| compound | space group | system | functional | remark | mean electron effective mass [electron masses] | measured |
|---|---|---|---|---|---|---|
| CsRb3Cd4O2Te4 | P1 | - | GGA-PBEsol | - | 0.18 | - |
| Ba2Mn2PO3F7 | P21/c | - | r2SCAN+U | - | 0.53 | - |
| NaYIn2Br6 | R3 | - | GGA-PBEsol | - | 1.19 | - |
| Ba3O2Se | P-3m1 | - | TASK | - | 0.49 | - |
| B1 MgS | - | - | LDA | - | 0.34 | - |
| Hg3TlCl7 | C2/m | - | r2SCAN+rVV10 | - | 0.72 | - |
| Rb6BrCl2F3 | C2/m | - | r2SCAN+rVV10 | - | 0.45 | - |
| Cu3YLa2O6 | C2/m | under biaxial strain of +1.5% in the (001) plane | GGA-PBEsol | doubtful | 0.73 | - |
| BiAgCs2Br6 | Fm-3m | - | GGA-PBEsol | - | 0.28 | - |
| MgSrBaSe3 | Pnma | - | r2SCAN+rVV10 | - | 0.45 | - |
| ZrAg3KSe2S2 | Cmm2 | - | GGA-PBEsol | - | 0.27 | - |
| TlSbF4 | C2 | - | r²SCAN | doubtful: two programs disagree under PBEsol | 0.95 | - |
| GeBi2Te4 | R-3m | -2.4% uniaxial strain parallel to [11-20] | r2SCAN+rVV10 | - | 0.12 | - |
| Tl2PrYSe4 | P2/m | - | r2SCAN+rVV10 | - | 0.78 | - |
| FeSeO4F | P-1 | - | r2SCAN+U | - | 12.00 | - |
| AlSr2GeAs | P2_1/m | - | r2SCAN+rVV10 | - | 0.48 | - |
| ScSe2 | P-1 | sheet, 1 layer | r2SCAN+D3(BJ) | - | 0.93 | - |
| Ba2As6O11 | P-1 | - | r²SCAN | - | 3.60 | - |
| BaSe3 | P2_12_12 | - | r2SCAN+rVV10 | - | 0.32 | - |
| PbZn3SSe3 | Pmm2 | - | GGA-PBEsol | - | 0.29 | - |
| BiGaS2 | R-3m | - | GAM | - | 0.19 | - |
| Pr2SiO4CN2 | P-1 | - | r²SCAN | - | 1.60 | - |
| AsSe2 | C2/m | isolated sheet, number of layers: 5 | r2SCAN+rVV10 | - | 0.20 | - |
| Ge5Si2 | R3m | - | r²SCAN | doubtful | 0.24 | - |
| In2CaSr2As4 | C2/m | - | r2SCAN+rVV10 | - | 0.28 | - |
| Sn2ZnO3 | Pmn21 | sheet, 1 layer | HSE06+D3(BJ) | doubtful | 0.55 | - |
| type-I clathrate Si | Pm-3n | - | r²SCAN | - | 0.94 | Si (phase not stated): electron mass 0.19 m_e (smallest effective mass) |
| C8H6CdCl2N4 | Cmcm | - | r2SCAN+rVV10 | - | 4.60 | - |
| CmHO | F-43m | - | r²SCAN | - | 1.20 | - |
| SnSr3O4 | Amm2 | - | LDA | - | 0.87 | - |
| TaHSe2 | R3m | - | r2SCAN+rVV10 | - | 0.62 | - |
| KBaSeI | P4/mmm | - | GGA-PBEsol | doubtful | 0.45 | - |